| compound | space group | method | result |
|---|---|---|---|
| cubic ScMg₄Ca | F-43m | DFT-r2SCAN | volume of the conventional unit cell (24 atoms) 613.9 Å³; volume per atom 25.58 Å³ |
| hexagonal AgLaO₂ | P6₃/mmc | HISS | unit cell volume 154.8 Å³; number of atoms in the cell 8; volume per atom 19.35 Å³ |
| monoclinic Hg₂Rb₅F₁₂ | C2/m | DFT-r2SCAN | volume of the unit cell 771.4 Å³; number of atoms in the cell 38; volume per atom 20.30 Å³ |
| monoclinic Sn₂CdPbTe₄ | P2/m | DFT (LDA) | unit cell volume 239.3 Å³; number of formula units Z 1 |
| WAlN2 | P3m1 | DFT-PBE | unit-cell volume 45.16 Å³; number of atoms in the cell 4; volume per atom 11.29 Å³ |
| ScAu | Pm-3m | r²SCANh | unit-cell volume (2 atoms) 38.68 Å³ |
| orthorhombic SnGa₂MgN₄ | Pmm2 | DFT-PBEsol | cell volume 101.2 Å³; number of atoms in the cell 8 |
| orthorhombic Y₃C | Immm | rev-vdW-DF2 | cell volume (8 atoms) 199.8 Å³ |